Task: estimate the r²SCAN+U+rVV10 result for Cd2Cl9FeRb3 (space group C2/m, No. 12).
Answer: energy above hull 21 meV/atom and density 3.57 g/cm³

Q: What does GAM give for Al7Cd (space group Fm-3m, No. 225)?
A: The calculated band gap is 0.00 eV.

Q: What does r²SCAN+U+rVV10 give for Br2CoFRb (space group P21/m, No. 11)?
A: The field gradient Vzz (Rb) is 3.86 ×10²¹ V/m², the field gradient's asymmetry (Rb) is 0.77, the quadrupole coupling size (Rb) is 12.5 MHz, the highest NQR line (Rb) is 6.81 MHz, the field gradient Vzz (Co) is -8.53 ×10²¹ V/m² and the field gradient's asymmetry (Co) is 0.69.

Q: What does PBE0 give for rocksalt potassium iodide?
A: The bulk modulus is 11 GPa.
In the lab, it shows a bulk modulus of 11.6 GPa (275 K, isothermal).

Task: estimate the r²SCAN+U and HSE06 result for BBa4Mn3O10 (space group Amm2, No. 38).
Answer: electronic permittivity 4.40, ionic permittivity 13.2, refractive index 2.10, birefringence 0.068, reflectance below the gap 0.125 and electronic polarisability 32.0 Å³ per formula unit

Q: What does r²SCAN+rVV10 give for Rb2Ag2USe4 (space group C2/m)?
A: The hole mass (along b) is 0.70 m_e and the hole mass (at 25° from [101]) is 47 m_e.

Task: estimate the r²SCAN, intrinsic part, bands filled at 300 K result for cubic niobium mononitride.
Answer: spin Hall conductivity in r2SCAN with the spin along its own flow 0 ħ/e S/cm and spin Hall conductivity in r2SCAN -155 ħ/e S/cm

Q: What does hybrid DFT (HSE06) give for the (100) face of orthorhombic O3SmTi (outermost layer 2 O, subsurface Sm, from the bulk band edges) (remark: 4f levels left out)?
A: The surface electron affinity is 1.78 eV.

Task: estimate the r²SCAN+U result for Li2CaMoF8 (space group I-4).
Answer: mean Bader charge (Li) 0.92 e, mean Bader charge (Ca) 1.69 e, mean Bader charge (Mo) 2.65 e and mean Bader charge (F) -0.77 e

Task: estimate the HSE06+SOC result for ZrBr (zirconium monobromide) (space group R-3m, No. 166).
Answer: undoped Seebeck coefficient (300 K) 54 μV/K, undoped Seebeck coefficient (600 K) 14 μV/K and undoped Seebeck coefficient (900 K) -1 μV/K

Q: What does r²SCAN+U give for spodiosite-type Ca2ClCrO4?
A: The electron mass (along c) is 2.7 m_e, the electron mass (along b) is 2.7 m_e and the electron mass (along a) is 13 m_e.

Q: What does DFT (r2SCAN) give for Lu3RuO7 (space group Amm2) (at 600 K)?
A: The frequency below which heat is carried in 100 nm grains (50%) is 61 cm-1 and the frequency below which heat is carried in 100 nm grains (90%) is 366 cm-1.